First-principles data

Q: What does ensemble Monte Carlo (on r2SCAN's valleys corrected by HSE06, with an input set by hand) give for K3GaP2 (#72) (bands: hse06, direction: fastest, kelvin: 300, field: 100, length: 50, mass: 0.35) (remark: with an input chosen by hand)?
A: The transient electron drift velocity averaged over the initial 50 nm at 100 kV/cm is 0.69 10⁷ cm/s and the electron mobility parallel to the electric field (Monte Carlo) is 81 cm2/V·s.